Computed values

Formula	Symmetry	Method	Remark	Pockels coefficient r$_{61}$ [pm/V]	Pockels coefficient r$_{63}$ [pm/V]	Pockels coefficient r$_{22}$ [pm/V]	Pockels coefficient r$_{52}$ [pm/V]	Pockels coefficient r$_{12}$ [pm/V]	Pockels coefficient r$_{41}$ [pm/V]
Zn$_{4}$V$_{2}$O$_{9}$	P2$_{1}$, monoclinic	r2SCAN	signs depend on the cell's orientation	1.42	-0.86	0.76	-0.75	0.71	-0.65